- C<sub>11</sub>H<sub>17</sub>NO<sub>2</sub> (P2<sub>1</sub>, monoclinic): r2SCAN+rVV10 unit cell volume 501.0 Å³, number of atoms in the cell 62
- Ti₆IrBi (Pm3̄, cubic): PET-OMat-S (machine-learned potential) unit cell volume 136.8 Å³, number of atoms in the cell 8
- Zr<sub>2</sub>Ga<sub>3</sub>Al<sub>3</sub> (I-4m2, tetragonal): DFT (PBEsol) volume of the conventional unit cell 269.1 Å³, number of formula units Z 2
- CoNiAl<sub>2</sub> (P4/mmm, tetragonal): HSE12 cell volume (4 atoms) 45.51 Å³, volume per atom 11.38 Å³
- ZnGa2SiAsP3 (Cm): DFT (PBEsol) conventional cell volume 320.0 Å³, number of atoms in the cell 16
- Sr<sub>2</sub>Rh<sub>2</sub>Cu<sub>15</sub> (R-3m, rhombohedral): r2SCAN meta-GGA volume of the unit cell (hexagonal axes) 809.4 Å³, number of formula units Z 3
- Au5NiAs (P4/mmm): HISS (remark: doubtful: it relaxed to a cell whose proportions differ from the given one's by over 8%) unit-cell volume 123.3 Å³, number of formula units Z 1, volume per atom 17.61 Å³
- CuPt-ordered InGaAs<sub>2</sub>: MACE-MPA-0 (machine-learned potential) conventional cell volume (hexagonal axes) 321.9 Å³, number of atoms in the cell 12, volume per atom 26.83 Å³
- TaTi<sub>3</sub>Ru<sub>4</sub> (Im-3m, cubic): DFT (PBEsol) cell volume (Z = 2) 231.9 Å³, volume per atom 14.49 Å³
- Sr<sub>4</sub>Sb<sub>2</sub>O (I4mm, tetragonal): TM (remark: doubtful) unit cell volume 423.5 Å³, number of atoms in the cell 14, volume per atom 30.25 Å³
- Cd2Hg3Se2Te3 (Cm): MACE-MPA-0 (machine-learned potential) unit cell volume (20 atoms) 686.2 Å³
- Mn3Co2Ge5 (P3m1): r2SCAN meta-GGA conventional cell volume 806.5 Å³, number of formula units Z 5
- Sc<sub>6</sub>CoNi (Pmmm, orthorhombic): DFT (PBEsol) unit cell volume (8 atoms) 155.6 Å³
- Sr2Pt (Fm-3m): DFT (PBEsol) unit cell volume (Z = 4) 383.4 Å³, volume per atom 31.95 Å³
- HfS2 (Pbca): r2SCAN meta-GGA volume of the conventional unit cell 471.6 Å³, number of formula units Z 8
- TaSi<sub>3</sub>C<sub>2</sub>Ge<sub>2</sub> (P3m1, trigonal): GFN1-xTB (tight binding) unit cell volume 131.0 Å³, number of formula units Z 1